Calculated properties

1. Sc3Co6Si2 [Im-3m]: DFT (r2SCAN) electrons outside the atoms per formula unit 0.27
2. MgNb2Rh2 [P4/mbm]: DFT (r2SCAN) electrons outside the atoms per formula unit 0.06
3. Sr6CaH12 [R-3, #148]: DFT (r2SCAN) electrons outside the atoms per formula unit 0.10
4. Ba3Sr2Sb3 [P63/mcm]: r2SCAN+rVV10 electrons outside the atoms per formula unit 0.30